First-principles data

CsH2PO4 (P21), holes | r2SCAN + spin-orbit coupling (remark: The holes are so heavy that they may hop rather than move in bands, which the calculation assumes) | largest ratio of power factor to scattering time at 300 K: 8.0 ×10¹⁰ W/(m K² s) | largest ratio of power factor to scattering time at 600 K: 9.9 ×10¹⁰ W/(m K² s) | largest ratio of power factor to scattering time at 900 K: 9.1 ×10¹⁰ W/(m K² s)
RuCuIr2 (Fm-3m) | DFT (r2SCAN) | N(E) within ~0.2 eV of E<sub>F</sub>: 0.643 states/eV per atom | mean Fermi speed: 3.237 10⁵ m/s | DOS spin polarization near E<sub>F</sub>: 43.93 % | max. atomic spin moment m<sub>s</sub>: 1.804 Bohr magnetons
amorphous (La<sub>2</sub>O<sub>3</sub>)<sub>0.667</sub>(Al<sub>2</sub>O<sub>3</sub>)<sub>0.135</sub>(ZrO<sub>2</sub>)<sub>0.108</sub>(HfO<sub>2</sub>)<sub>0.09</sub> | r2SCAN+rVV10 (remark: a learned potential made the glass; this method failed its lab check; its conductivities tend to be low) | 100 K thermal conductivity by the Allen-Feldman (AF) method: 0.422 W m⁻¹ K⁻¹ | 150 K thermal conductivity by the Allen-Feldman (AF) method: 0.558 W m⁻¹ K⁻¹ | 200 K thermal conductivity by the Allen-Feldman (AF) method: 0.646 W m⁻¹ K⁻¹ | 250 K thermal conductivity by the Allen-Feldman (AF) method: 0.704 W m⁻¹ K⁻¹ | 400 K thermal conductivity by the Allen-Feldman (AF) method: 0.788 W m⁻¹ K⁻¹ | 500 K thermal conductivity by the Allen-Feldman (AF) method: 0.812 W m⁻¹ K⁻¹
cubic (NH<sub>4</sub>)<sub>2</sub>NaAlF<sub>6</sub> (Fm-3m, #225) | DFT (r2SCAN) | highest zero-field quadrupole resonance frequency of the H nuclei: 0.167 MHz | electric field gradient (EFG) V<sub>zz</sub> at fluorine nuclei: 6.05 ×10²¹ V/m² | EFG asymmetry parameter η at the F site: 0.00